{"formula": "GaMo4Te4Se4", "sg": "F-43m", "case": "neutral Mo vacancy, Mo-rich", "xc": "r2SCAN meta-GGA", "unrelaxed formation energy [eV]": 2.62, "change of net moment [μB]": 0.0}
{"formula": "Sr2Bi2O2Te3", "sg": "C2/m, no. 12", "case": "neutral vacant Te site, Te-rich chemical potentials, position 4i, (x, y, z) = (0.37, 0, 0.28)", "xc": "r²SCAN+rVV10", "unrelaxed formation energy [eV]": 2.42, "change of net moment [μB]": 0.0}
{"formula": "Sn3O4", "sg": "P21/c", "case": "neutral Sn vacancy, site 4e at 0.33 0.0 0.71, Sn-rich", "xc": "r²SCAN+rVV10", "unrelaxed formation energy [eV]": 6.14, "change of net moment [μB]": 0.1}
{"formula": "SrBi2O4", "sg": "C2/m, no. 12", "case": "neutral vacant Bi site, Bi-rich chemical potentials, position 4i, (x, y, z) = (0.1, 0, 0.81)", "xc": "r²SCAN+rVV10", "unrelaxed formation energy [eV]": 7.89, "change of net moment [μB]": 1}